Simulation summary

- Sc3ZnCa3S8 (R-3m): r2SCAN electric field gradient Vzz at Ca -0.84 ×10²¹ V/m², quadrupole asymmetry parameter for calcium 0.88, magnitude of CQ(Ca) 0.834 MHz, highest pure quadrupole resonance frequency of calcium 0.164 MHz, electric field gradient Vzz at Zn 0.22 ×10²¹ V/m², quadrupole asymmetry parameter for zinc 0.00
- Ru2BaO6 (P-31m), V_O^0 center: r2SCAN change in net magnetic moment per vacancy 0.00 μB
- AlNi3Y4 (Pmm2): r2SCAN volume 21 Å^3/atom
- NbAuIn2 (P4/mmm): r2SCAN ρ × λ (worst axis) 22.5 ×10⁻¹⁶ Ω m²
- AlPS4 (P-42c), P 2p photoelectron line, reference: CoP, in space group 62: r2SCAN binding energy relative to the valence band maximum 131.21 eV, BE shift 1.71 eV, initial-state contribution to the core-level shift 0.35 eV, final-state contribution to the core-level shift 1.36 eV
- 1L-α-In2Se3 (tetrahedral In down) contacted by Hf (10-10): r²SCAN+rVV10 (remark: the sheet didn't stay whole) Wad (unrelaxed) 5.73 J/m^2, height of the monolayer above the substrate surface 1.32 Å, contact work function 3.97 eV, ΔE_vac on adding the sheet 1.44 eV
- VPtO4 (I41md), temp. 600 K: r2SCAN lattice thermal conductivity (κl) along [100] 8.5 W/m·K, b-axis lattice thermal conductivity 8.5 W/m·K, lattice thermal conductivity along the c axis 13 W/m·K
- TiBr2F (Immm): r²SCAN+U+rVV10 3d orbital population per Ti atom (occupied states) 2.2, barycentre of the filled part of the Ti 3d band referenced to the valence band edge Ev -2.33 eV, 4p orbital population per Br atom (occupied states) 5.4, barycentre of the filled part of the Br 4p band referenced to the valence band edge Ev -2.42 eV, 2p orbital population per F atom (occupied states) 5.6, barycentre of the filled part of the F 2p band referenced to the valence band edge Ev -6.25 eV
- Ba5In4Te4S7 (Imm2), electrons: r²SCAN + SOC Seebeck coefficient (1e+18 cm⁻³ doping, 300 K) -329 μV K⁻¹, Seebeck coefficient (1e+19 cm⁻³ doping, 300 K) -150 μV K⁻¹, Seebeck coefficient (1e+20 cm⁻³ doping, 300 K) -55 μV K⁻¹
- Te2As2S (R-3m): PET-OMat-S+D3(BJ) (machine-learned potential) lowest zone-center optical phonon frequency (negative if imaginary) 50.54 cm⁻¹
- C19H15BiO4S (P-1): r²SCAN+rVV10 avg. Bader charge (H) 0.06 e, avg. Bader charge (C) 0.01 e, avg. Bader charge (Bi) 1.55 e, avg. Bader charge (O) -1.29 e, avg. Bader charge (S) 2.54 e
- Li2SrPbBi2 (P-3m1): B1WC calculated Eg^dir 0.788 eV, median energy of optical transitions 2.099 eV
- Sc8Zr2ZnIn (I4/mmm): HSEsol electronic density of states near the Fermi level (within about 0.4 eV) 0.960 states/eV per atom
- Ga2Rh2Y (I4/mmm): r2SCAN absorption cross section per unit volume of a small sphere in water from 400 to 700 nm 22 μm²/μm³, absorption cross section per unit volume of a small sphere in water from 700 to 1350 nm 6.3 μm²/μm³
- SnFeTl2Cl6 (P-1): r²SCAN+U+rVV10 electric field gradient Vzz at Tl -4.25 ×10²¹ V/m², quadrupole asymmetry parameter for thallium 0.19, electric field gradient Vzz at Fe 18.4 ×10²¹ V/m², quadrupole asymmetry parameter for iron 0.06, electric field gradient Vzz at Sn 1.64 ×10²¹ V/m², quadrupole asymmetry parameter for tin 0.81
- Mo3S2Se4 (Cm): r2SCAN (remark: doubtful: it includes the strain energy of another functional's geometry) ΔEf -0.8 eV atom⁻¹
- Sn4Zn3MgAs8 (P1): r²SCAN+rVV10 electron band mass 0.04 m₀
- RhLaAs (P63/mmc): TM ΔEf -1.1 eV atom⁻¹
- HfLiRbF6 (P-31c): r2SCAN ΔEf -3.7 eV atom⁻¹
- VAl3O6 (P2): r2SCAN total magnetic moment per atom 0.0 μB per atom
- Pb2AuO2I (R-3m): r2SCAN Debye temperature from elastic constants 118.4 K
- Ga4Rh5Mn (P4/mmm): r2SCAN 3d orbital population per Mn atom (occupied states) 5.5, occupied Mn 3d band centre relative to EF -2.83 eV, 4d orbital population per Rh atom (occupied states) 8.4, occupied Rh 4d band centre relative to EF -3.03 eV, 4s orbital population per Ga atom (occupied states) 1.0, occupied Ga 4s band centre relative to EF -8.10 eV
- In5FeZr (P4/mmm): r2SCAN ΔEf -0.1 eV atom⁻¹
- Cu2CaAs2 (P4/nmm): SevenNet-0 (machine-learned potential) arithmetic mean of the Voigt and Reuss shear moduli 12.81 GPa, E_Hill 36.55 GPa, single-crystal elastic constant C11 104.5 GPa, single-crystal elastic constant C12 65.48 GPa, single-crystal elastic constant C13 72.38 GPa, single-crystal elastic constant C33 116.4 GPa
- C2H8ClNOSn (P-1): HSE06+D3(BJ) volume 12 Å^3/atom
- VTiBa2S6 (P-3m1): r2SCAN avg. Bader charge (Ba) 1.56 e, avg. Bader charge (Ti) 1.84 e, avg. Bader charge (V) 1.63 e, avg. Bader charge (S) -1.10 e
- IrFeBaAs2 (I-4m2): r2SCAN ΔEf -0.7 eV atom⁻¹
- ReCsCl2F6 (P21/c): r2SCAN unsigned on-site spin magnetic moment (Re, w/ SOC) 0.88 μB, total spin magnetic moment with spin-orbit coupling 1.94 μB per formula unit
- Ag2HgSnSe4 (Pmn21): r²SCAN + SOC (remark: The undoped crystal's own electrons and holes change the coefficient by 10 μV/K or more up to 10¹⁹ per cm³ at 300 K, up to 10²⁰ at 600 K and up to 10²⁰ at 900 K, and the second set's often at heavier doping and lower temperature too. Those values, of which some even have their sign reversed, hang on the gap, and on giving electrons and holes the same relaxation time. r2SCAN usually makes a gap too narrow. HSE06 gives these bands a gap of 0.41 eV) Seebeck coefficient S (undoped, DOS scattering, 300 K) -77 μV K⁻¹, Seebeck coefficient S (undoped, DOS scattering, 600 K) -54 μV K⁻¹, Seebeck coefficient S (undoped, DOS scattering, 900 K) -45 μV K⁻¹
- Hf2CdCaO6 (P21/m): r2SCAN total magnetic moment per atom 0.0 μB per atom
- Au7La3Ge4 (C2/m): r2SCAN B0 102 GPa
- GaNaTe2 (I4/mcm): r²SCAN+rVV10 electron density-of-states effective mass 0.22 m₀, effective DOS Nc (T = 300 K) 2.7e+18 per cm³, E_CB2 − E_CB1 2.70 eV, valence-band hole effective mass 0.52 m₀, valence-band density-of-states effective mass 1.5 m₀, VB effective density of states at 300 K 4.4e+19 per cm³